DFT results

r2SCAN predicts that Ga3Ir4NiLa2 in P-4m2, no. 115 has an EFG tensor eigenvalue Vzz for La of -1.53 ×10²¹ V/m², an EFG asymmetry parameter η at the La site of 0.70, an unsigned quadrupole coupling constant (QCC) of La of 7.60 MHz, a La NQR frequency ν_NQR (highest line) of 1.55 MHz, an EFG tensor eigenvalue Vzz for Ni of 4.08 ×10²¹ V/m² and an EFG asymmetry parameter η at the Ni site of 0.00.

r2SCAN gives IrRuLaGe2 in I-4m2, no. 119 an EFG tensor eigenvalue Vzz for Ge of 6.68 ×10²¹ V/m², an EFG asymmetry parameter η at the Ge site of 0.35, an unsigned quadrupole coupling constant (QCC) of Ge of 31.6 MHz and a Ge NQR frequency ν_NQR (highest line) of 5.22 MHz.

r2SCAN gives CuPt2Mn in I4/mmm, no. 139 an EFG tensor eigenvalue Vzz for Mn of -1.80 ×10²¹ V/m², an EFG asymmetry parameter η at the Mn site of 0.07, an unsigned quadrupole coupling constant (QCC) of Mn of 14.4 MHz, a Mn NQR frequency ν_NQR (highest line) of 4.30 MHz, an EFG tensor eigenvalue Vzz for Cu of -2.02 ×10²¹ V/m² and an EFG asymmetry parameter η at the Cu site of 0.05.

r2SCAN predicts that Cs2LiCrC6N6 in P2_1/c, no. 14 has an EFG tensor eigenvalue Vzz for Cs of 2.34 ×10²¹ V/m², an EFG asymmetry parameter η at the Cs site of 0.76, an unsigned quadrupole coupling constant (QCC) of Cs of 0.194 MHz, a Cs NQR frequency ν_NQR (highest line) of 0.039 MHz, an EFG tensor eigenvalue Vzz for Li of -0.017 ×10²¹ V/m² and an EFG asymmetry parameter η at the Li site of 0.35.

r2SCAN gives GaAg3Mg2 in P2/m, no. 10 an EFG tensor eigenvalue Vzz for Ga of 1.33 ×10²¹ V/m², an EFG asymmetry parameter η at the Ga site of 0.19, an unsigned quadrupole coupling constant (QCC) of Ga of 5.51 MHz and a Ga NQR frequency ν_NQR (highest line) of 2.77 MHz.

r2SCAN predicts that BiRaO3 in C2/m, no. 12 has an EFG tensor eigenvalue Vzz for Ra of -4.36 ×10²¹ V/m² and an EFG asymmetry parameter η at the Ra site of 0.68.

r2SCAN gives La2Se3O12 in R-3c, no. 167 an EFG tensor eigenvalue Vzz for La of 2.34 ×10²¹ V/m², an EFG asymmetry parameter η at the La site of 0.00, an unsigned quadrupole coupling constant (QCC) of La of 11.7 MHz, a La NQR frequency ν_NQR (highest line) of 2.50 MHz, an EFG tensor eigenvalue Vzz for Se of 0.84 ×10²¹ V/m² and an EFG asymmetry parameter η at the Se site of 0.12.

r2SCAN predicts that VUB4 in Pbam, no. 55 has an EFG tensor eigenvalue Vzz for V of -2.64 ×10²¹ V/m², an EFG asymmetry parameter η at the V site of 0.83, an unsigned quadrupole coupling constant (QCC) of V of 3.32 MHz and a V NQR frequency ν_NQR (highest line) of 0.658 MHz.

r2SCAN gives Zr2Si2SeS in P4mm an EFG tensor eigenvalue Vzz for Si of -4.90 ×10²¹ V/m², an EFG asymmetry parameter η at the Si site of 0.03, an EFG tensor eigenvalue Vzz for Se of -1.04 ×10²¹ V/m², an EFG asymmetry parameter η at the Se site of 0.00, an EFG tensor eigenvalue Vzz for S of -2.70 ×10²¹ V/m² and an EFG asymmetry parameter η at the S site of 0.00.

r2SCAN predicts that Al7Ta in Fm-3m, no. 225 has an EFG tensor eigenvalue Vzz for Ta of 0.00 ×10²¹ V/m².

r2SCAN predicts that NiCuIn3 in Imma has an EFG tensor eigenvalue Vzz for Cu of 0.58 ×10²¹ V/m², an EFG asymmetry parameter η at the Cu site of 0.74, an unsigned quadrupole coupling constant (QCC) of Cu of 3.08 MHz and a Cu NQR frequency ν_NQR (highest line) of 1.67 MHz.

r2SCAN gives Ni7HfAs2 in I4/mmm, no. 139 an EFG tensor eigenvalue Vzz for Hf of 0.52 ×10²¹ V/m², an EFG asymmetry parameter η at the Hf site of 0.00, an unsigned quadrupole coupling constant (QCC) of Hf of 42.8 MHz, a Hf NQR frequency ν_NQR (highest line) of 9.16 MHz, an EFG tensor eigenvalue Vzz for As of 2.45 ×10²¹ V/m² and an EFG asymmetry parameter η at the As site of 0.00.

r2SCAN predicts that Al3Cu2Hf2 in Cmcm, no. 63 has an EFG tensor eigenvalue Vzz for Cu of 4.14 ×10²¹ V/m², an EFG asymmetry parameter η at the Cu site of 0.21, an unsigned quadrupole coupling constant (QCC) of Cu of 22.0 MHz and a Cu NQR frequency ν_NQR (highest line) of 11.1 MHz.

r2SCAN predicts that PtSr3LiO6 in R-3c, no. 167 has an EFG tensor eigenvalue Vzz for Li of -0.06 ×10²¹ V/m², an EFG asymmetry parameter η at the Li site of 0.00, an unsigned quadrupole coupling constant (QCC) of Li of 0.056 MHz, a Li NQR frequency ν_NQR (highest line) of 0.028 MHz, an EFG tensor eigenvalue Vzz for Sr of 4.04 ×10²¹ V/m² and an EFG asymmetry parameter η at the Sr site of 0.94.

r2SCAN+rVV10 predicts that (C4H4N2)(C4H4O4) in P-1 has an EFG tensor eigenvalue Vzz for N of -9.00 ×10²¹ V/m², an EFG asymmetry parameter η at the N site of 0.46, an unsigned quadrupole coupling constant (QCC) of N of 4.45 MHz and a N NQR frequency ν_NQR (highest line) of 3.85 MHz.

r2SCAN predicts that Mg9Pd11Ga4 in Cmmm has an EFG tensor eigenvalue Vzz for Ga of 2.54 ×10²¹ V/m², an EFG asymmetry parameter η at the Ga site of 0.79, an unsigned quadrupole coupling constant (QCC) of Ga of 10.5 MHz and a Ga NQR frequency ν_NQR (highest line) of 5.77 MHz.